DFT results

With r2SCAN with hybrid band edges, we obtain for GaN covered by Y0.9La0.1O1.5 (remark: a learned potential made the glass) a valence band offset (barrier for holes) of 1.00 eV. With DFT (r2SCAN), we obtain for a V_S[0] center in Sm4N2S3 (space group C2/m, No. 12) (4i, frac. coords. 0.17 0 0.78, μ_S at the S-rich limit) an energy of formation of 4.9 eV. With DFT (r2SCAN), we obtain for VGaAl2 (space group I-4m2, No. 119) a mean atoms-in-molecules (AIM) basin volume for V of 13.5 Å³, a mean atoms-in-molecules (AIM) basin volume for Ga of 19.7 Å³ and a mean atoms-in-molecules (AIM) basin volume for Al of 11.9 Å³. Calculations on Hf3MnP4 (space group P3m1, No. 156) with PBEsol+DMFT yield a largest persistent d-electron local moment in the paramagnet of 0.570 Bohr magnetons, a largest instantaneous d-electron local moment of 1.915 Bohr magnetons and a mass enhancement factor of 1.328. With r2SCAN+rVV10, we obtain for Pd (001) bonded to rutile-structured IrO2 (101) a work of separation W_sep of 2.52 J m-2, a work of adhesion (capped at twice the metal surface energy) of 2.52 J m-2, a Young contact angle θY of 78 degrees and a separation between the metal and substrate slabs of 1.69 Å. Calculations on Ir(001) on CaTiO3(100) (orthorhombic perovskite structure) with r2SCAN+rVV10 (remark: this method failed a lab check: a work of adhesion's change between two substrates) yield a work of separation W_sep of 1.35 J m-2, a work of adhesion (capped at twice the metal surface energy) of 1.35 J m-2 and a Young contact angle θY of 128 degrees. Calculations on Pb4SSe2Te (space group R3m, No. 160) ((11-20) plane strained biaxially by +3%) with GFN1-xTB (tight binding) (remark: without LO-TO splitting) yield a maximum zone-center phonon frequency (no LO-TO splitting) of 267 cm⁻¹. With DFT (r2SCAN), we obtain for a film of HfSi2 on Si (111), with C segregation an interface energy E_int of 1.32 J m-2. With DFT (r2SCAN), we obtain for MgZnO2 (100) (space group Pna21, No. 33) (MgZnO2-terminated, with MgZnO2 beneath) a surface energy of 1.3 J m-2. Calculations on YbIn (100) with a NbTe2 (20-1) overlayer with r2SCAN+rVV10 yield a work of separation W_sep of 1.77 J m-2, a d_min (film–substrate) of 2.95 Å and a contact potential across the interface of 2.18 eV. Calculations on BaPbCa2SbBiS (space group I4mm) with B1WC yield a theoretical band-gap energy of 1.0 eV. Calculations on C4H10N4S2 (space group P21/c, No. 14) with HSE06+D3 yield a first-shell ⟨d⟩ at the S site of 1.352 Å.